Calculated properties

With HSEsol, we obtain for the (1 1 0) surface of Tl2GeF6 (Fm-3m, #225) (12.0 Å thick film) a surface electron affinity of 2.69 eV.